Calculations on Ti incorporated on the vanadium sublattice in V₂O₅ (vanadia) [Pnma] (4c (0.07, 0.25, 0.11)) with r2SCAN+rVV10 with HSE06 band edges yield a zero-phonon line for electron capture in charge state 0 of 2.23 eV.
With r2SCAN with HSE06 band edges, we obtain for Ti incorporated on the Nb sublattice in fergusonite lanthanum orthoniobate a zero-phonon line for electron capture in charge state 0 of 4.35 eV, a Franck–Condon relaxation energy on electron trapping by the 0 charge state of 1.17 eV, a mean phonon energy of the q → q − 1 electron-capture transition with q = 0 of 48 meV, a lower bound on the electron–phonon coupling strength (Huang–Rhys S) for electron capture at defect charge 0 of 24.4 and an emission peak energy for radiative electron capture in charge state 0 of 3.18 eV.
With r2SCAN with HSE06 band edges, we obtain for N incorporated on the O sublattice in high-temperature clinoenstatite (magnesium metasilicate) (8f lattice site located at 0.15, 0.47, 0.88) a zero-phonon line for electron capture in charge state 0 of 3.80 eV, a Franck–Condon relaxation energy on electron trapping by the 0 charge state of 1.37 eV, a mean phonon energy of the q → q − 1 electron-capture transition with q = 0 of 88 meV, a lower bound on the electron–phonon coupling strength (Huang–Rhys S) for electron capture at defect charge 0 of 15.6, a classical activation energy for non-radiative electron capture by a centre of charge 0 of 1.08 eV and an emission peak energy for radiative electron capture in charge state 0 of 2.43 eV.
Calculations on a vacancy on the In sublattice in In₄AsP₃ [Amm2] (Wyckoff position 2a (0, 0, 0)) with r2SCAN+rVV10 with HSE06 band edges (remark: further charges may be stable) yield a zero-phonon line (ZPL) for hole capture at q = -3 of 0.75 eV, a reorganisation energy λ for hole capture by a centre of charge -3 of 0.10 eV, a free-to-bound emission peak (radiative hole capture, initial q = -3) of 0.64 eV and an emission linewidth at room temperature for hole capture by the -3 charge state of 0.17 eV.
Calculations on N incorporated on the O sublattice in X2 phase yttrium monosilicate (8f lattice site located at 0.09, 0.5, 0.14) with r2SCAN with HSE06 band edges yield a zero-phonon line for electron capture in charge state 0 of 3.89 eV, a Franck–Condon relaxation energy on electron trapping by the 0 charge state of 1.30 eV, a mean phonon energy of the q → q − 1 electron-capture transition with q = 0 of 67 meV, a lower bound on the electron–phonon coupling strength (Huang–Rhys S) for electron capture at defect charge 0 of 19.3 and an emission peak energy for radiative electron capture in charge state 0 of 2.59 eV.
With r2SCAN with HSE06 band edges, we obtain for O vacancy in BaHf(BO3)2 [R-3c] (remark: further charges may be stable) a zero-phonon line for electron capture in charge state +1 of 3.42 eV, a Franck–Condon relaxation energy on electron trapping by the +1 charge state of 1.58 eV, a mean phonon energy of the q → q − 1 electron-capture transition with q = +1 of 76 meV, a classical activation energy for non-radiative electron capture by a centre of charge +1 of 0.53 eV, an emission peak energy for radiative electron capture in charge state +1 of 1.84 eV and a PL band width W(300 K) for electron capture by the +1 state of 0.86 eV.
With r2SCAN+rVV10 with HSE06 band edges, we obtain for Nd incorporated on the Ag sublattice in SnBeAg₂Se₄ [I4̄] (2c (0, 0.5, 0.25)) (remark: further charges may be stable) a zero-phonon line (ZPL) for hole capture at q = +1 of 1.03 eV, a reorganisation energy λ for hole capture by a centre of charge +1 of 0.37 eV, a ⟨ħω⟩ (h⁺ capture, initial q = +1) of 22 meV, a classical energy barrier for hole capture by multiphonon emission at charge +1 of 0.29 eV, a free-to-bound emission peak (radiative hole capture, initial q = +1) of 0.66 eV and an emission linewidth at room temperature for hole capture by the +1 charge state of 0.34 eV.
With r2SCAN+rVV10 with HSE06 band edges, we obtain for interstitial Sc in Sc2CF2 [P-3m1] (remark: further charges may be stable) a zero-phonon line (ZPL) for hole capture at q = +2 of 1.13 eV, a reorganisation energy λ for hole capture by a centre of charge +2 of 0.44 eV, a ⟨ħω⟩ (h⁺ capture, initial q = +2) of 52 meV, a lower bound on the Huang–Rhys factor S for hole capture in charge state +2 of 8.4, a classical energy barrier for hole capture by multiphonon emission at charge +2 of 0.27 eV and a free-to-bound emission peak (radiative hole capture, initial q = +2) of 0.69 eV.
With r2SCAN with HSE06 band edges, we obtain for a vacancy on the F sublattice in orthorhombic lithium aluminum hexafluoride (Wyckoff position 4a (0.03, 0.1, 0.64)) a zero-phonon line (ZPL) for hole capture at q = 0 of 7.52 eV, a reorganisation energy λ for hole capture by a centre of charge 0 of 2.75 eV, a ⟨ħω⟩ (h⁺ capture, initial q = 0) of 59 meV, a lower bound on the Huang–Rhys factor S for hole capture in charge state 0 of 46.7, a classical energy barrier for hole capture by multiphonon emission at charge 0 of 2.07 eV and a free-to-bound emission peak (radiative hole capture, initial q = 0) of 4.77 eV.
Calculations on the Y self-interstitial in fergusonite yttrium orthoniobate with r2SCAN with HSE06 band edges (remark: further charges may be stable) yield a zero-phonon line (ZPL) for hole capture at q = +2 of 3.39 eV, a reorganisation energy λ for hole capture by a centre of charge +2 of 0.50 eV, a ⟨ħω⟩ (h⁺ capture, initial q = +2) of 66 meV, a lower bound on the Huang–Rhys factor S for hole capture in charge state +2 of 7.5, a classical energy barrier for hole capture by multiphonon emission at charge +2 of 4.24 eV and a free-to-bound emission peak (radiative hole capture, initial q = +2) of 2.90 eV.
Calculations on antisite S on the Zn sublattice in α-zinc aluminum sulfide with r2SCAN with HSE06 band edges yield a zero-phonon line (ZPL) for hole capture at q = -1 of 2.09 eV, a reorganisation energy λ for hole capture by a centre of charge -1 of 1.00 eV, a ⟨ħω⟩ (h⁺ capture, initial q = -1) of 22 meV, a lower bound on the Huang–Rhys factor S for hole capture in charge state -1 of 46.2, a classical energy barrier for hole capture by multiphonon emission at charge -1 of 0.30 eV and a free-to-bound emission peak (radiative hole capture, initial q = -1) of 1.09 eV.
With r2SCAN with HSE06 band edges, we obtain for Si incorporated on the N sublattice in Ba₂NH (barium hydride nitride) [R3̄m] a zero-phonon line (ZPL) for hole capture at q = -1 of 1.37 eV, a reorganisation energy λ for hole capture by a centre of charge -1 of 0.43 eV, a ⟨ħω⟩ (h⁺ capture, initial q = -1) of 42 meV and a free-to-bound emission peak (radiative hole capture, initial q = -1) of 0.94 eV.